Calculated properties

formula & space group & functional & mean atomic volume [A^3/atom] \\
\hline
Cd4SSeTe2 & Pmm2 & DFT (r2SCAN) & 24.9 \\
Sr$_{2}$La$_{2}$O$_{5}$ & Cmce, no. 64 & hybrid DFT (HSE06) & 15.9 \\